Formula & Space group & Functional & Result \\
\hline
In₀.₈₁₂₅Ga₀.₁₈₇₅As₀.₆₈₇₅P₀.₃₁₂₅/In₀.₄₃₇₅Al₀.₄₃₇₅Ga₀.₁₂₅As₀.₁₈₇₅P₀.₈₁₂₅ heterostructure (substrate: InP(001)) & - & HSE06 + spin-orbit coupling & conduction band lineup (In₀.₄₃₇₅Al₀.₄₃₇₅Ga₀.₁₂₅As₀.₁₈₇₅P₀.₈₁₂₅ measured from In₀.₈₁₂₅Ga₀.₁₈₇₅As₀.₆₈₇₅P₀.₃₁₂₅) 0.654 eV; valence band lineup (In₀.₈₁₂₅Ga₀.₁₈₇₅As₀.₆₈₇₅P₀.₃₁₂₅ measured from In₀.₄₃₇₅Al₀.₄₃₇₅Ga₀.₁₂₅As₀.₁₈₇₅P₀.₈₁₂₅) 0.342 eV; calculated E_g(In₀.₈₁₂₅Ga₀.₁₈₇₅As₀.₆₈₇₅P₀.₃₁₂₅) 0.728 eV; calculated E_g(In₀.₄₃₇₅Al₀.₄₃₇₅Ga₀.₁₂₅As₀.₁₈₇₅P₀.₈₁₂₅) 1.72 eV \\
Ca2Bi2O5 & P21/c & DFT (r2SCAN) & electron effective mass for density of states calculations 1.8 m_e; effective density of states at the conduction band edge at 300 K 6.2e+19 per cm³; energy separation to the next conduction band 1.00 eV; effective mass of a hole (m*_h) 1.0 m_e; hole DOS mass m_dh 1.1 m_e; effective density of states at the valence band edge at 300 K 2.7e+19 per cm³ \\